DFT results

Q: What does r2SCAN meta-GGA give for Y2SbTe2 in Ibam?
A: The unit cell volume (Z = 4) is 628.6 Å³ and the volume per atom is 31.43 Å³.

Q: What does r2SCAN meta-GGA give for TbPd2Cu3 in P6/mmm?
A: The volume of the unit cell (Z = 1) is 94.50 Å³ and the volume per atom is 15.75 Å³.

Q: What does r2SCAN meta-GGA give for Ta8WRe3Au12 in P4mm?
A: The cell volume is 406.8 Å³ and the number of atoms in the cell is 24.

Task: estimate the rVV10 result for Pt4TeS3Se4 in Cm.
Answer: unit-cell volume (24 atoms) 516.0 Å³ and volume per atom 21.50 Å³

Q: What does PET-OMat-S (machine-learned potential) give for Cs2Rh2NiS4 in Cm?
A: The volume of the conventional unit cell is 941.2 Å³, the number of atoms in the cell is 36 and the volume per atom is 26.14 Å³.

Q: What does PET-MAD-S 1.6+D3(BJ) (machine-learned potential) give for LiK2Rb2F5 in C2/m?
A: The cell volume is 355.3 Å³ and the number of formula units Z is 2.

Task: estimate the HSE03 result for rock-salt ZrN in Fm-3m.
Answer: unit cell volume 95.16 Å³, number of atoms in the cell 8 and volume per atom 11.89 Å³

Task: estimate the r2SCAN meta-GGA result for Si6GeCSn4 in C2.
Answer: conventional cell volume 545.1 Å³, number of formula units Z 2 and volume per atom 22.71 Å³

Q: What does SevenNet-l3i5 (machine-learned potential) give for TiWMn4 in F-43m?
A: The unit cell volume (Z = 4) is 297.7 Å³ and the volume per atom is 12.40 Å³.

Task: estimate the HSEsol result for K5Na3S4 in P-42m.
Answer: cell volume 320.5 Å³, number of atoms in the cell 12 and volume per atom 26.71 Å³

Q: What does r2SCAN+D3(BJ) give for Sb2SSeTe in R3m?
A: The unit-cell volume (hexagonal axes, Z = 3) is 415.7 Å³.

Task: estimate the r2SCAN+SOC result for AgIn2BiSe2 in I-4m2.
Answer: cell volume V (Z = 2) 377.7 Å³

Task: estimate the r2SCAN meta-GGA result for Co5PdCu2 in R3m.
Answer: volume of the conventional unit cell (hexagonal axes) 278.2 Å³ and number of atoms in the cell 24

Task: estimate the MACE-MPA-0+D3(BJ) (machine-learned potential) result for zinc blende AlP in F-43m.
Answer: volume of the unit cell 161.0 Å³ and number of atoms in the cell 8

Q: What does DFT (PBE) give for Dy4CrCd in F-43m?
A: The cell volume V (96 atoms) is 2567 Å³ and the volume per atom is 26.74 Å³.

Task: estimate the B3LYP result for Cd3As2 in I41/acd.
Answer: volume of the conventional unit cell (Z = 32) 4480 Å³

Q: What does DFT (PBEsol) give for A15 Mo3Ge in Pm-3n?
A: The cell volume V is 118.1 Å³ and the number of formula units Z is 2.

Task: estimate the PET-OMat-S+D3(BJ) (machine-learned potential) result for NS in P21/c.
Answer: unit cell volume 135.1 Å³, number of atoms in the cell 8 and volume per atom 16.88 Å³

Task: estimate the r2SCAN+rVV10 result for PbCu2HgTe2S2 in C2.
Answer: unit cell volume 414.9 Å³ and number of formula units Z 2

Q: What does r2SCAN meta-GGA give for Sc4NiAl in F-43m?
A: The volume of the unit cell (96 atoms) is 1940 Å³.

Task: estimate the optB86b-vdW result for SnGeSe2 in Pmc21.
Answer: unit cell volume 200.9 Å³, number of formula units Z 2 and volume per atom 25.11 Å³

Q: What does r2SCAN meta-GGA give for HfB2O5 in P3121?
A: The unit-cell volume (Z = 3) is 200.2 Å³ and the volume per atom is 8.340 Å³.

Task: estimate the r2SCAN meta-GGA result for Be2Zn3SSe4 in R3m.
Answer: unit cell volume (hexagonal axes) 598.5 Å³, number of formula units Z 3 and volume per atom 19.95 Å³

Task: estimate the DFT (PBEsol) result for NiTa2O6 in P42/mnm.
Answer: unit cell volume (Z = 2) 200.5 Å³